Task: estimate the r²SCAN result for BaLa₂O₄ (space group Fd3̄m, cubic).
Answer: electron effective mass 0.55 m_e

Task: estimate the HSE06 + spin-orbit coupling result for p-type conduction in TeF₄ (space group P2₁2₁2₁, orthorhombic).
Answer: peak relaxation-time-normalized power factor at room temperature 13 ×10¹⁰ W/(m K² s), peak relaxation-time-normalized power factor at 600 K 28 ×10¹⁰ W/(m K² s) and peak relaxation-time-normalized power factor at 900 K 39 ×10¹⁰ W/(m K² s)